DFT results

Task: estimate the DFT (r2SCAN) result for orthorhombic Fe₂Cu₂Si (space group Cmcm, #63).
Answer: total magnetic moment 5.0 μB per formula unit

Q: What does r²SCANh give for tetragonal Cd₃BeS₄ (space group I4̄2m, #121)?
A: The net moment is 0.00 μB/formula unit.

Task: estimate the DFT-PBEsol result for monoclinic Fe₂AlCd₁₁ (space group Cm, #8) (remark: another spin order may be lower).
Answer: magnetic moment 3.71 μB per formula unit

Task: estimate the r²SCAN+rVV10 result for orthorhombic RbPb₂NpCl₈ (space group Pmmm, #47).
Answer: net magnetic moment 4.00 μB per formula unit

Q: What does r²SCAN+U give for tetragonal Gd₂Mo₃O₁₂ (space group P4̄2₁m, #113) (remark: the magnetic order is undecided)?
A: The total spin moment is 0.00 μB/formula unit.

Q: What does hybrid DFT (HSE06) give for NaVO2(SeO4)·H2O (space group P21/c)?
A: The total magnetic moment per formula unit is 0.00 μB.

Q: What does DFT-PBEsol give for hexagonal Ba₃NiNb₂O₉ (space group P6₃/mmc, #194)?
A: The net magnetic moment is 0.00 μB per formula unit.

Task: estimate the DFT (r2SCAN) result for cubic BiPdS (space group P2₁3, #198).
Answer: total spin moment 0.00 μB per formula unit

Q: What does HSE06+D3 give for orthorhombic Cs₃AgZnGaSb₃ (space group Pmn2₁, #31)?
A: The net moment is 0.00 μB/formula unit.

Task: estimate the r²SCAN+rVV10 result for defect chalcopyrite HgAl₂Te₄.
Answer: total magnetic moment 0.00 μB/formula unit

Q: What does DFT (r2SCAN) give for tetragonal Zr₂Sn (space group I4/mmm, #139)?
A: The total magnetic moment is 0.00 μB per formula unit.

Q: What does PW91 give for tetragonal BaMnSb₂ (space group I4/mmm, #139) (remark: not the ground state)?
A: The magnetic moment is 4.14 μB per formula unit.

Task: estimate the DFT (r2SCAN) result for trigonal BaLa₄Ti₄O₁₅ (space group P3̄, #147).
Answer: net magnetic moment 0.00 μB/formula unit

Task: estimate the PBEsol+SOC result for L21 CrNi₂Al (remark: another spin order may be lower).
Answer: net magnetic moment 3.23 μB/formula unit

Q: What does DFT (r2SCAN) give for cubic La₃Al (space group Pm3̄m, #221)?
A: The magnetic moment is 0.00 μB/formula unit.

Q: What does r²SCAN+rVV10 give for O3-type NaCrO₂?
A: The M_tot is 0.00 μB per formula unit.

Task: estimate the DFT (r2SCAN) result for Fe3Co5Pd2 (space group P3m1) (remark: another spin order may be lower).
Answer: net magnetic moment 18.26 μB per formula unit

Q: What does PBE+U give for monoclinic RuMnO₄ (space group C2/m, #12) (remark: another spin order may be lower)?
A: The magnetic moment is 3.01 μB/formula unit.

Q: What does TM give for monoclinic Ni₂Cu₃Ag₃Al₂ (space group Pm, #6) (remark: another spin order may be lower)?
A: The total magnetic moment is 0.69 μB/formula unit.

Task: estimate the DFT-PBE result for orthorhombic TaCoB₃ (space group Cmcm, #63).
Answer: total magnetic moment per formula unit 0.00 μB

Task: estimate the DFT (r2SCAN) result for orthorhombic Cs₄CI₃ (space group Cmmm, #65).
Answer: total magnetic moment per formula unit 0.00 μB

Q: What does DFT (r2SCAN) give for Sc3Ni2In3 (space group P-62m)?
A: The total magnetic moment is 0.00 μB per formula unit.

Q: What does r²SCAN+U give for MnTa2O6 (space group P-31m)?
A: The total spin moment is 0.00 μB/formula unit.

Q: What does DFT-PBE give for Ba3Mn2Sb2F4 (space group I4/mmm)?
A: The net magnetic moment is 0.00 μB per formula unit.

Task: estimate the hybrid DFT (HSE06) result for triclinic In₂₇As₂₆N (space group P1, #1).
Answer: net magnetic moment 0.00 μB per formula unit

Task: estimate the r²SCAN+U+rVV10 result for orthorhombic WIF₂ (space group Cmcm, #63).
Answer: total spin moment per formula unit 0.00 μB

Task: estimate the DFT (r2SCAN) result for PbIr2O6 (space group P-31m).
Answer: total spin moment 2.02 μB/formula unit

Q: What does DFT (r2SCAN) give for orthorhombic Ba₈La₄O₁₁N (space group Pmm2, #25)?
A: The net magnetic moment is 0.00 μB per formula unit.

Q: What does hybrid DFT (HSE06) give for orthorhombic Zn₃MoN₄ (space group Pnma, #62)?
A: The total spin moment is 0.00 μB per formula unit.

Task: estimate the DFT (r2SCAN) result for trigonal Mn₂Fe₃Al₄ (space group P3̄m1, #164).
Answer: net magnetic moment 13.45 μB/formula unit

Task: estimate the DFT-PBE result for tetragonal Rb₂NiO₂ (space group I4/mmm, #139).
Answer: total spin moment 0.00 μB per formula unit

Q: What does revTPSS give for orthorhombic YMg₂Pt (space group Cmcm, #63)?
A: The total magnetic moment per formula unit is 0.00 μB.